First-principles data

* monoclinic HgAg2SiTeSe3 in Cm: r2SCAN+rVV10 electron effective mass along the b axis 0.095 m_e, me* at 18° from the (100) plane normal 0.14 m_e, electron effective mass at 18° from the c axis 0.15 m_e
* Zr(Se2O5)(SeO4) in Cc: DFT-r2SCAN electron effective mass at 11° from the c axis 1.3 m_e, electron effective mass along the b axis 2.2 m_e, me* at 11° from the (100) plane normal 3.9 m_e
* monoclinic CsSbS2 in P21/c: r2SCAN+rVV10 effective electron mass in the c direction 0.25 m_e, electron effective mass along the b axis 1.7 m_e, me* (⊥ bc) 8.8 m_e
* CaSi in P212121: DFT-r2SCAN electron effective mass along a 0.73 m_e, electron effective mass along the b axis 0.89 m_e, effective electron mass in the c direction 1.3 m_e
* trigonal UMnCl6 in P-31c: r2SCAN+U+rVV10 electron effective mass in the ab plane 40 m_e
* monoclinic ErTbK2Te4 in P2/m: r2SCAN+rVV10 electron effective mass along the b axis 0.42 m_e, electron effective mass along a direction 3° from [100] 0.43 m_e, conduction-band effective mass at 3° from the normal to the (001) plane 0.76 m_e
* KSrCrCl6 in P-31c: r2SCAN+U+rVV10 electron effective mass in the ab plane 33 m_e, effective electron mass in the c direction 35 m_e
* rhombohedral Sr2TlKBr6 in R3: r2SCAN+rVV10 electron effective mass in the ab plane 1.1 m_e, effective electron mass in the c direction 0.78 m_e
* VO2 in P4/ncc: r2SCAN+U electron effective mass in the ab plane 2.8 m_e
* tetragonal HgNaCsTe2 in I-4m2: r2SCAN+rVV10 electron effective mass in the ab plane 0.18 m_e, effective electron mass in the c direction 0.12 m_e
* Mn5(TeO3)4Cl2 in P21/c: r2SCAN+U+rVV10 electron effective mass along the b axis 1.3 m_e, conduction-band effective mass at 2° from the normal to the (001) plane 2.0 m_e, electron effective mass along a direction 2° from [100] 8.1 m_e
* triclinic ReSi2O15P3 in P-1: DFT-r2SCAN electron effective mass along a direction 14° from [100] 13 m_e, electron effective mass at 9° from the c axis 50 m_e
* monoclinic Ga4Hg11P4Cl16 in C2/m: r2SCAN+rVV10 electron effective mass along a 0.56 m_e, electron effective mass along the b axis 0.58 m_e, conduction-band effective mass normal to the (001) plane 0.65 m_e
* monoclinic Ba6P2NF3 in C2/m: r2SCAN+rVV10 me* (6° from [101]) 0.52 m_e, electron effective mass along the b axis 0.60 m_e, me* (2° from [10−1]) 0.91 m_e
* monoclinic MgKSbTe3 in P21/m: r2SCAN+rVV10 electron effective mass along the b axis 0.12 m_e, electron effective mass along a direction 8° from [100] 0.46 m_e, conduction-band effective mass at 8° from the normal to the (001) plane 1.8 m_e
* monoclinic PrKP4O12 in P21: DFT-r2SCAN me* at 13° from the (100) plane normal 0.58 m_e, electron effective mass along the b axis 0.62 m_e, electron effective mass at 13° from the c axis 0.64 m_e
* KCaCdBr5 in C2/c: r2SCAN+rVV10 electron effective mass along the b axis 0.41 m_e, conduction-band effective mass at 16° from the normal to the (001) plane 0.42 m_e, electron effective mass along a direction 16° from [100] 0.48 m_e
* monoclinic GaFe2O4 in C2/c: r2SCAN+U electron effective mass along the b axis 6.8 m_e, conduction-band effective mass normal to the (001) plane 7.7 m_e
* rhombohedral CsSbO3 in R-3: r2SCAN+rVV10 electron effective mass in the ab plane 0.38 m_e, effective electron mass in the c direction 0.71 m_e
* BaTeO3 in P21/c: r2SCAN+rVV10 me* (11° from [10−1]) 2.6 m_e, electron effective mass along the b axis 3.7 m_e, me* at 23° from the (100) plane normal 4.4 m_e
* monoclinic K2Se2O7 in C2/c: DFT-r2SCAN me* (5° from [101]) 0.64 m_e, electron effective mass at 23° from the c axis 0.87 m_e, electron effective mass along the b axis 0.88 m_e
* monoclinic BaPoO3 in P21/m: DFT-r2SCAN electron effective mass along the b axis 0.74 m_e, electron effective mass along a direction 4° from [100] 0.89 m_e, conduction-band effective mass at 4° from the normal to the (001) plane 10 m_e
* monoclinic IrAuS4 in P2/m: DFT-r2SCAN electron effective mass along the b axis 0.33 m_e, me* (12° from [10−1]) 0.47 m_e, me* (12° from [101]) 2.3 m_e
* monoclinic C7H4O3Pb in P21/c: r2SCAN+rVV10 electron effective mass along the b axis 1.1 m_e, me* at 6° from the (100) plane normal 2.1 m_e, electron effective mass at 6° from the c axis 3.2 m_e
* monoclinic ScAcCs2Se4 in P2/m: r2SCAN+rVV10 electron effective mass along the b axis 0.46 m_e, me* (11° from [101]) 0.70 m_e, me* (2° from [10−1]) 1.1 m_e
* monoclinic AcCe2Cs3Se6 in C2/m: r2SCAN+rVV10 electron effective mass along a direction 7° from [100] 9.1 m_e, electron effective mass along the b axis 9.1 m_e, conduction-band effective mass at 7° from the normal to the (001) plane 13 m_e
* trigonal Tl4Cs2O7 in P-31m: DFT-r2SCAN electron effective mass in the ab plane 0.19 m_e, effective electron mass in the c direction 0.16 m_e
* monoclinic VYF5 in C2/c: r2SCAN+U electron effective mass along the b axis 0.58 m_e, effective electron mass in the c direction 0.62 m_e, me* (⊥ bc) 0.75 m_e
* orthorhombic InNiCsF6 in Imma: r2SCAN+U electron effective mass along the b axis 0.56 m_e, effective electron mass in the c direction 0.63 m_e, electron effective mass along a 0.64 m_e
* monoclinic Ca3P14 in P21/c: DFT-r2SCAN electron effective mass along a direction 2° from [100] 0.44 m_e, electron effective mass along the b axis 1.1 m_e, conduction-band effective mass at 2° from the normal to the (001) plane 2.3 m_e
* Cs2NaRuCl6 in P-3m1: r2SCAN+rVV10 electron effective mass in the ab plane 7.8 m_e
* triclinic RhKHF6 in P1: DFT-r2SCAN electron effective mass along a direction 13° from [100] 49 m_e